Calculated properties

r²SCAN+rVV10 gives Ge1 Se2 Sn1 in Pmc2<sub>1</sub> (temperature: 600 K) a lattice thermal conductivity (a) of 1.6 W/(m K), a lattice thermal conductivity (b) of 0.74 W/(m K) and a lattice thermal conductivity (c) of 0.53 W/(m K).
r2SCAN gives As1 Co1 Nb1 in Pnma a resistivity times mean free path along worst axis of 31.3 ×10⁻¹⁶ Ω m² and a spin polarisation of current of 41 %.